Calculated properties

Calculations on Ga3AlP3N (Pmm2) with HSE06 yield a lowest Γ-point phonon frequency excluding acoustic modes (imaginary reported as negative) of 99.31 1/cm. Calculations on Cs2TlCu2Cl6 (C2/m) with HSE06 yield a calculated lowest direct bandgap of 0.27 eV. Calculations on HgMg3Se3Te (P3m1) with PET-OMat-S (machine-learned potential) yield a lowest Γ-point phonon frequency excluding acoustic modes (imaginary reported as negative) of 24.52 1/cm. Calculations on the (111) surface plane of Pd2Se (Pnma) with r²SCAN+rVV10 yield a work function Φ of 5.13 eV. Calculations on ZnSi3 (P-6m2) with BEEF-vdW yield a DOS within ~0.2 eV of EF of 0.381 states/eV per atom, a mean Fermi velocity ⟨vF⟩ of 11.43 10⁵ m/s, an intraband plasma frequency ωp (isotropic average) of 12.45 eV, an in-plane Drude plasma frequency of 13.18 eV, an ωp ∥ c of 10.83 eV and a ρ × λ (directional average) of 4.792 10⁻¹⁶ Ω m². With PBEsol, we obtain for Sc2S2Se (Immm) a lowest Γ-point phonon frequency excluding acoustic modes (imaginary reported as negative) of 69.56 1/cm, an average ε∞ of 9.290 and a direction-averaged n(0) of 3.048. Calculations on Pt2CrSe6 (C2/m) with r²SCAN+rVV10 yield an exfoliation energy (E_exf) of 23.7 meV/Å^2, an energy of exfoliation of 91 meV/atom, an exfoliation energy from a more stable stacking of 29.6 meV/Å^2, a monolayer density of states at the Fermi level of 0.47 per eV per atom and a work function of the layer of 5.75 eV. With r²SCAN, we obtain for the (331) surface of TaCu3 (Fm-3m) a work function Φ of 4.81 eV.